monoclinic Ti$_{4}$ScBa$_{5}$O$_{15}$ (space group Cm, no. 8)
functional: r2SCAN meta-GGA
EFG tensor eigenvalue V$_{zz}$ for Sc: -4.01 ×10²¹ V/m²
asymmetry parameter of the electric field gradient at Sc: 0.24
Sc NQCC (absolute value): 21.3 MHz
Sc NQR frequency ν$_{NQR}$ (highest line): 4.55 MHz

trigonal MgErTlBr$_{6}$ (space group P$\bar{3}$1c, no. 163)
functional: HSE06 hybrid DFT
remark: 4f levels left out
calculated smallest direct gap: 4.60 eV